Computed values

NaHg (I4/mmm) | DFT-PBEsol | magnetic moment 0.00 μB/formula unit